r2SCAN meta-GGA run on AlAu₂Pd₂ (space group I4/mmm) finished: elastic stiffness C11 = 213 GPa, elastic stiffness C12 = 128 GPa, elastic stiffness C13 = 149 GPa, elastic stiffness C33 = 185 GPa, elastic stiffness C44 = 54.3 GPa, elastic stiffness C66 = 39.6 GPa
r2SCAN meta-GGA run on Ti6NiS2 (space group P-62m) finished: free-carrier plasma energy without interband screening = 2.78 eV, lowest principal unscreened plasma frequency = 1.33 eV, lowest bulk plasmon energy = 11.84 eV, localised surface plasmon Q factor (−ε_1/ε_2) for 633 nm light = 0.09, total solar absorptance of an opaque surface = 40 %, visible transmittance T_vis at a film thickness of 10 nm = 20 %
DFT-LDA run on Mg3La4Zn (space group P4/mmm), neutral Zn-on-La antisite (14-fold site), 32-atom cell, from the pure elements (remark: doubtful: it includes the strain energy of another functional's geometry) finished: formation energy E_f = 1.25 eV
r2SCAN meta-GGA run on LaO₄Pd₃ (space group Pm3̄n) finished: elastic stiffness C11 = 226 GPa, elastic stiffness C12 = 159 GPa, elastic stiffness C44 = 55.4 GPa